Calculated properties

PET-OMat-S (machine-learned potential) predicts that Ru2Ta [#227] has a volume of the unit cell (Z = 8) of 374.3 Å³ and a volume per atom of 15.60 Å³.
r²SCAN gives W2TlO5N [#46] a volume of the conventional unit cell of 559.1 Å³ and a number of atoms in the cell of 36.
r²SCAN gives NbDyO4 [#88] a unit cell volume (Z = 4) of 295.4 Å³.
GGA-PBEsol predicts that AlCu3Ni [#8] has a unit cell volume (10 atoms) of 118.3 Å³.